At the DFT (r2SCAN) level, Cu2 In1 Rh1 Sc4 in No. 166 shows a conventional cell volume (hexagonal axes) of 440.2 Å³ and a number of formula units Z of 3. At the MACE-MPA-0 (machine-learned potential) level, NiAs-type ScTe in P63/mmc shows a conventional cell volume of 102.4 Å³, a number of formula units Z of 2 and a volume per atom of 25.61 Å³. At the DFT (PBEsol) level, Ba1 Ni1 O3 in No. 186 shows a conventional cell volume of 129.5 Å³ and a number of atoms in the cell of 10. According to SevenNet-l3i5 (machine-learned potential), Ga1 In1 P1 Sb1 in No. 160 has a conventional cell volume (hexagonal axes) of 336.6 Å³ and a number of atoms in the cell of 12. At the DFT (PBEsol) level, Ti2Ag in I4/mmm shows a conventional cell volume of 99.27 Å³, a number of atoms in the cell of 6 and a volume per atom of 16.55 Å³. At the DFT (PBE) level, Ag6 Na1 Pd1 in No. 225 shows a conventional cell volume (32 atoms) of 571.8 Å³. According to DFT (r2SCAN), Ba2SrRuO6 in I4/m has a conventional cell volume of 311.2 Å³ and a number of formula units Z of 2. According to mBEEF, In2 N5 Sc3 in No. 12 has a conventional cell volume of 240.0 Å³, a number of atoms in the cell of 20 and a volume per atom of 12.00 Å³. At the r²SCAN+rVV10 level, Cs1 F6 Ta1 in No. 148 shows a conventional cell volume (hexagonal axes, Z = 3) of 411.6 Å³. At the MACE-MPA-0 (machine-learned potential) level, Ni1 Pd1 Si4 Ti2 in No. 6 (remark: doubtful: it relaxed to a cell whose proportions differ from the given one's by over 8%) shows a conventional cell volume of 117.3 Å³ and a number of atoms in the cell of 8. According to PET-MAD-S 1.6 (machine-learned potential), PbGeSi4N8 in R3m has a conventional cell volume (hexagonal axes, Z = 3) of 404.8 Å³. At the DFT (PBE) level, B1 Ba1 F3 O1 in No. 4 shows a conventional cell volume of 163.6 Å³ and a number of formula units Z of 2. According to DFT (PBEsol), ZnSb2O6 in P42/mnm has a conventional cell volume (Z = 2) of 205.9 Å³. At the r²SCANh level, Ga2 Pd1 Te4 in No. 87 shows a conventional cell volume (Z = 2) of 419.6 Å³. According to DFT (r2SCAN), Ag4 O5 Ru1 in No. 2 has a conventional cell volume (Z = 2) of 287.4 Å³. According to DFT (r2SCAN), Ca1 Mn1 O3 in No. 62 has a conventional cell volume of 204.8 Å³ and a number of formula units Z of 4.